Computed values

Within DFT-r2SCAN, Rh4Zn3Si in I4/mmm is found to have a bare intraband plasma frequency ħω_p of 5.93 eV, an unscreened plasma energy (minimum over polarisation directions) of 5.86 eV, a lowest plasmon energy of 19.34 eV, a total solar absorptance of an opaque surface of 43 %, a T_vis of a 10 nm film of 26 % and a width of the energy range where the principal components of Re ε differ in sign of 0.00 eV.

Within r2SCAN+rVV10 shifted to the HSE06 gap, C15H10CdO6 in P2/c is found to have a direct optical absorption onset E_onset at 1 μm⁻¹ of 3.57 eV, a calculated onset–gap separation (E_onset − E_gap) of 0.26 eV, a direct optical absorption onset E_onset at 10 μm⁻¹ of 3.95 eV, a direct absorption coefficient at 589 nm of 0.00 per μm and a theoretical maximum power conversion efficiency of a 0.5 μm thick solar cell from direct absorption of 1.2 %.